Simulation summary

Formula & Symmetry & Theory & Result & experiment \\
\hline
TlNiMo$_{2}$O$_{8}$ & P$\bar{3}$m1, #164 & HSE06 & max. abs. magnetic moment per Ni atom (within atomic spheres) 1.74 Bohr magnetons; max. abs. magnetic moment per Tl atom (within atomic spheres) 0.24 Bohr magnetons; max. abs. magnetic moment per O atom (within atomic spheres) 0.10 Bohr magnetons & - \\
MgMnBr$_{6}$ & P$\bar{3}$1m, #162 & HSE06 & max. abs. magnetic moment per Mn atom (within atomic spheres) 3.56 Bohr magnetons & - \\
Ac$_{2}$ZnCrO$_{6}$ & P4/mmm, #123 & HSE06 & max. abs. magnetic moment per Cr atom (within atomic spheres) 1.65 Bohr magnetons & - \\
Li$_{2}$MoCl$_{6}$ & R$\bar{3}$, #148 & HSE06 & max. abs. magnetic moment per Mo atom (within atomic spheres) 1.41 Bohr magnetons & - \\
KCoScF$_{6}$ & P312, #149 & HSE06 & max. abs. magnetic moment per Co atom (within atomic spheres) 2.66 Bohr magnetons & - \\
FeSnSbO6 & P42nm & HSE06 & max. abs. magnetic moment per Fe atom (within atomic spheres) 4.10 Bohr magnetons & - \\
Na$_{2}$CeScCl$_{8}$ & P2/m, #10 & HSE06 & max. abs. magnetic moment per Ce atom (within atomic spheres) 0.98 Bohr magnetons & - \\
In$_{2}$ZrF$_{11}$ & Ibam, #72 & HSE06 & max. abs. magnetic moment per F atom (within atomic spheres) 0.65 Bohr magnetons & - \\
K$_{4}$Mg$_{3}$VF$_{12}$ & Im$\bar{3}$m, #229 & HSE06 & max. abs. magnetic moment per V atom (within atomic spheres) 2.26 Bohr magnetons & - \\
LiMnBr3 & P21/m & HSE06 & max. abs. magnetic moment per Mn atom (within atomic spheres) 4.49 Bohr magnetons & - \\
MnP$_{4}$O$_{12}$ & Pbcn, #60 & HSE06 & max. abs. magnetic moment per Mn atom (within atomic spheres) 2.57 Bohr magnetons & - \\
EuUO$_{3}$ & Pnma, #62 & HSE06 & max. abs. magnetic moment per Eu atom (within atomic spheres) 6.73 Bohr magnetons; max. abs. magnetic moment per U atom (within atomic spheres) 1.69 Bohr magnetons & - \\
MgNi$_{2}$(PO$_{4}$)$_{2}$ & C2/c, #15 & HSE06 & max. abs. magnetic moment per Ni atom (within atomic spheres) 1.73 Bohr magnetons & - \\
orthorhombic gallium ferrite & Pna2$_{1}$, #33 & HSE06 & max. abs. magnetic moment per Fe atom (within atomic spheres) 3.93 Bohr magnetons & ordered moment 4.5 μB (Pc2_1n, for Fe, Fe2 site) \\
CsK2ZrCl8 & P2/m & HSE06 & max. abs. magnetic moment per Cl atom (within atomic spheres) 0.31 Bohr magnetons & - \\
Cs$_{2}$K$_{3}$NiAs$_{2}$ & P6$_{3}$/mmc, #194 & HSE06 & max. abs. magnetic moment per Ni atom (within atomic spheres) 0.92 Bohr magnetons & - \\